Calculated properties

- trigonal MgSSe<sub>7</sub>Zn<sub>7</sub> (P3m1, No. 156): hybrid DFT (HSE06) calculated smallest direct gap 2.541 eV
- monoclinic CCuNO (Cm, No. 8), ε_[010] = +2.4%, uniaxial: r²SCANh calculated smallest direct gap 3.808 eV
- cubic AsLiZn (F-43m, No. 216), cell parameters taken from LiZnP: TPSS calculated smallest direct gap 1.299 eV [experiment: unstrained AsLiZn (F-43m): band gap = 1.5 eV (direct)]
- InGaP2 (P3m1), at 1 GPa: LDA (VWN) calculated smallest direct gap 0.508 eV [experiment: Ga0.5In0.5P (alloy, F-43m) at ambient pressure: band gap = 1.85 eV (direct)]
- In2Ge2O7 (Fd-3m), +1.5% biaxial strain in the (111) plane: GLLB-SC calculated smallest direct gap 3.295 eV [experiment: unstrained In2Ge2O7 (C2/m): band gap = 4.43 eV]
- tetragonal AgCu<sub>2</sub>PS<sub>4</sub> (I-42m, No. 121): B1WC calculated smallest direct gap 2.520 eV
- trigonal Cd<sub>4</sub>Mg<sub>2</sub>S<sub>3</sub>Se<sub>3</sub> (P3m1, No. 156), +2% biaxial strain in (0001), no Poisson relaxation: r²SCAN+D3(BJ)-ATM calculated smallest direct gap 1.545 eV
- LiNbO3-type GeO<sub>3</sub>Zn (R3c, No. 161), biaxially strained by -2.4% in the (11-20) plane: hybrid DFT (HSE06) calculated smallest direct gap 3.981 eV, median energy of the optical transitions 12.34 eV
- orthorhombic FeSi<sub>2</sub> (Cmce, No. 64), biaxially strained by -1% in the (010) plane: DSH calculated smallest direct gap 1.589 eV [experiment: unstrained FeSi2 (β, Cmce): smallest direct gap = 0.87 eV (77 K, optical measurements)]
- K2S (P42/mnm): DD-r²SCANH calculated smallest direct gap 3.652 eV
- alpha-Ga<sub>2</sub>O<sub>3</sub>, biaxially strained by +1% in the (10-10) plane: HSEsol calculated smallest direct gap 4.526 eV [experiment: unstrained Ga2O3 (α (corundum), R-3c): smallest direct gap = 5.3 eV]
- monoclinic Sb<sub>2</sub>Se<sub>3</sub> (P2<sub>1</sub>/m, No. 11): hybrid DFT (HSE06) calculated smallest direct gap 0.432 eV [experiment: Sb2Se3 (orthorhombic, Pnma): smallest direct gap = 1.17 eV (298 K)]
- Al3PAs2 (I-4m2): DFT (r2SCAN) calculated smallest direct gap 2.180 eV
- CsH2N (P21/m), (110) surface, 9.6 Å film: DFT-PBEsol calculated smallest direct gap 1.794 eV
- trigonal AlGa<sub>3</sub>P<sub>4</sub> (P3m1, No. 156): hybrid DFT (HSE06) calculated smallest direct gap 2.340 eV
- cubic Cs<sub>2</sub>F<sub>6</sub>Ge (Fm-3m, No. 225): DFT-PBEsol calculated smallest direct gap 6.331 eV